formula, space group, theory, result
Fe3Co2Rh, P4/mmm, r2SCAN, formation energy per atom -0.2 eV/atom
MgSiAsP, I212121, r2SCAN+rVV10, "maximum electromechanical coupling coefficient k_t² 0.4 %; highest longitudinal piezoelectric charge constant 2.4 pC/N; maximum longitudinal piezoelectric constant e33 0.22 C/m2; largest thin-film transverse piezoelectric coefficient e31,f 0.28 C/m2; piezoelectric voltage coefficient g33 along the direction of its maximum 26.2 mV m/N; largest ratio of the squared effective piezoelectric coefficient e31,f to the absolute permittivity 0.8 GPa"